Simulation summary

Calculations on CrPSe4 (C2/m) with r²SCAN+rVV10 yield a unit cell volume of 563.5 Å³ and a number of formula units Z of 4.
With r2SCAN meta-GGA, we obtain for LaYAu4Tl2 intermetallic (R-3m) a conventional cell volume (hexagonal axes) of 552.0 Å³ and a number of formula units Z of 3.
With GGA-PBEsol, we obtain for BaCa2Sb2 (Cmc21) a cell volume V (20 atoms) of 701.6 Å³.
Calculations on Cu5C2S (P1) with r2SCAN meta-GGA yield a unit-cell volume (Z = 9) of 902.9 Å³.